Computed values

TaN [I4₁md, tetragonal], +1.6% biaxial strain in the (001) plane
functional: HSE06
calculated band gap E_g: 1.1 eV
measured: unstrained TaN (ε, hexagonal, P-62m): band gap 0 eV (a metal, no gap)

Na₃LaO₃ [Pm3̄m, cubic]
functional: G0W0 with spin-orbit coupling
calculated band gap E_g: 2.6 eV